Calculations on MoOBr2 (Immm) with r2SCAN+rVV10 yield a formation energy from the elements of -1.20 eV per atom.

Calculations on the (0001) surface plane of hexagonal indium tantalum selenide (InTa2Se4) (P6_3/mmc, #194) with r2SCAN+rVV10 yield an electron work function of 5.52 eV.

With r2SCAN+rVV10, we obtain for trigonal V3Te4Se2 (P3m1, #156) a bandgap calculated with spin–orbit coupling (SOC) of 0.00 eV.

With r2SCAN+rVV10, we obtain for TiNbSe4 (P2/m) a nearest-neighbour bond length d(Ti–Se) of 2.55 Å and a nearest-neighbour bond length d(Nb–Se) of 2.58 Å.

With PET-OMat-S (machine-learned potential), we obtain for K2Li2TiSe4 (C2/m) a G_VRH of 21.14 GPa, an isotropic Young's modulus in the Voigt–Reuss–Hill (VRH) scheme of 52.26 GPa, a Poisson's ratio (Voigt–Reuss–Hill average) of 0.236, a longitudinal wave speed cL in a polycrystal of 4.155 km/s, a polycrystalline shear wave velocity of 2.443 km/s and a Debye temperature (elastic) of 280.5 K.

Calculations on orthorhombic intermetallic BaLa3Ru (Amm2, #38) with DFT (r2SCAN) yield a formation energy from the elements of -0.15 eV per atom.

Calculations on Si1−xGex (x = 0.65625)/Ge grown on Si0.34375Ge0.65625(001) with HSE06+SOC yield an Ec(Ge) - Ec(Si0.34375Ge0.65625) of 0.112 eV, an Ev(Si0.34375Ge0.65625) - Ev(Ge) of -0.352 eV, a computed band gap Eg of Si0.34375Ge0.65625 of 0.937 eV and a computed band gap Eg of Ge of 0.697 eV.

Calculations on recoil-free γ-ray resonance absorption by tin-119 in orthorhombic intermetallic Li2InSn (Pmmn, #59) with DFT (r2SCAN) yield a tin isomer shift referenced to SnO2 or CaSnO3 of 2.17 mm/s, a ΔEQ(Sn) of -0.41 mm/s, a principal component of the electric field gradient at the tin site of 4.46 ×10²¹ V/m² and an asymmetry parameter of the electric field gradient at Sn of 0.79.

With DD-r2SCANH, we obtain for cubic zirconium titanium oxide (Zr3TiO8) (P-43m, #215) (at 7.5 GPa) a computed band gap of 5.65 eV.

With DFT (r2SCAN), we obtain for trigonal Mg5HgS2Te4 (P3m1, #156) a hole conductivity effective mass (directional harmonic mean) of 0.308 m_e.

With DFT (r2SCAN), we obtain for B20 CrSi an imaginary dielectric function ε2 (interband only) at 0.5 eV of 46, an imaginary dielectric function ε2 (interband only) at 0.75 eV of 34, an imaginary dielectric function ε2 (interband only) at 1 eV of 28, an imaginary dielectric function ε2 (interband only) at 1.25 eV of 23, an imaginary dielectric function ε2 (interband only) at 1.5 eV of 22 and an imaginary dielectric function ε2 (interband only) at 2 eV of 19.

With r2SCAN and r2SCAN+rVV10, we obtain for orthorhombic rubidium zinc chloride (Rb2ZnCl4) (Pnma, #62) a maximum polar-mode LO frequency ωLO of 328 1/cm.

Calculations on rhombohedral molybdenum aluminum carbide (Mo2AlC) (R-3m, #166) with PBEsol+DMFT yield a maximum long-time d-shell magnetic moment in the paramagnetic phase of 0.196 μB, a maximum equal-time d-shell moment of 1.747 μB and a quasi-particle mass in units of the bare band mass of 1.124.

Calculations on CB electrons in trigonal P (P-3m1, #164) with r2SCAN+SOC (remark: The undoped crystal's own electrons and holes change the coefficient by 10 μV/K or more up to 10¹⁹ per cm³ at 600 K and up to 10²⁰ at 900 K, and the second set's often at heavier doping and lower temperature too. Those values hang on the gap, and on giving electrons and holes the same relaxation time. r2SCAN usually makes a gap too narrow. HSE06 gives these bands a gap of 0.81 eV) yield a peak τ-scaled power factor σS²/τ at 300 K of 24 ×10¹⁰ W/(m K² s), a peak τ-scaled power factor σS²/τ at 600 K of 81 ×10¹⁰ W/(m K² s) and a peak τ-scaled power factor σS²/τ at 900 K of 150 ×10¹⁰ W/(m K² s).

Calculations on gamma-Si3N4 (Fd-3m, #227) (compare: structure) with PBEsol against the same structure relaxed again yield a relative energy ΔE_PBEsol referenced to the lower-energy structure reported for the trial of 78 meV per atom.

With r2SCAN with HSE06 band edges, we obtain for CrCu on amorphous ZrO2 (remark: a learned potential made the glass; doubtful) a φBp of 3.86 eV.

Calculations on monoclinic strontium cobalt tungsten oxide (Sr2CoWO6) (P2_1/c, #14) with r2SCAN+U yield an elastic modulus c44 of 78.6 GPa, an elastic modulus c55 of 78.9 GPa, an elastic modulus c66 of 49.0 GPa, an elastic modulus c15 of -2.0 GPa, an elastic modulus c25 of 0.6 GPa and an elastic modulus c35 of 0.3 GPa.

With r2SCAN, corrected for spin-orbit coupling, we obtain for orthorhombic BiSeI (Pnma, #62) a formation energy from the elements of -0.40 eV per atom. Measurements on BiSeI (Pnma) find a formation enthalpy of -27.2 kcal/mol, or -0.393 eV/atom (vapour pressure measurement).

Calculations on rhombohedral bismuth tungsten oxide (BiWO2) (R-3m, #166) with r2SCAN+U yield a principal component of the electric field gradient at the oxygen site of 0.74 ×10²¹ V/m², an asymmetry parameter of the electric field gradient at O of 0.57, an abs(CQ) for O of 0.455 MHz and a highest-frequency O NQR line of 0.129 MHz.

Calculations on a neutral Sr monovacancy (VSr) (12-fold site) in orthorhombic strontium palladium antimonide (Sr3Pd4Sb4) (Pmmm, #47) (33-atom cell) with r2SCAN+SOC yield a density of states N(E) averaged over approximately EF ± 0.4 eV of 0.355 states/eV per atom.

Calculations on tetragonal niobium cobalt boride (Nb3Co5B2) (P4/mbm, #127) with DFT (r2SCAN) yield a Nb 4d partial density of states at the Fermi level per eV per Nb atom of 0.90, a Co 3d partial density of states at the Fermi level per eV per Co atom of 0.38 and a B 2p partial density of states at the Fermi level per eV per B atom of 0.24.

With DFT (r2SCAN), we obtain for tetragonal intermetallic VWFe2 (P4/mmm, #123) an ε1 at 633 nm of -3.9 and an Im(ε) at 633 nm of 20.

With DFT (r2SCAN), we obtain for monoclinic intermetallic Mn5Al (C2/m, #12) (wavelength: 633, thickness: 10) a CIE b* of 8, a CIE 1976 a,b chroma of 8, a flat-surface absorptance averaged over the solar spectrum of 47 %, a visible light transmittance of a film 10 nm thick of 31 %, a width of the photon-energy range with indefinite permittivity of 0.00 eV and an absolute reflectance anisotropy between polarizations at 633 nm of 6 points.

Calculations on tetragonal intermetallic Ti2FeIr (P4/mmm, #123) with DFT (r2SCAN) yield an average volume per atom of 14.3 Å³ per atom.